Calculated properties

Crystal & Symmetry & Functional & Shortfall of the RPA's cohesive energy [eV per atom] \\
\hline
As1 Be1 P1 Si1 & #9 & derived from diffusion Monte Carlo on cohesion (with LDA's fixed nodes) and from the RPA on formation and cohesion (on r2SCAN's orbitals) & 0.09 \\
Al3 P3 Si2 & #160 & derived from diffusion Monte Carlo on cohesion (with LDA's fixed nodes) and from the RPA on formation and cohesion (on r2SCAN's orbitals) & 0.12 \\
IF3 & Pnma & derived from diffusion Monte Carlo on cohesion (with LDA's fixed nodes) and from the RPA on formation and cohesion (on r2SCAN's orbitals) & 0.06 \\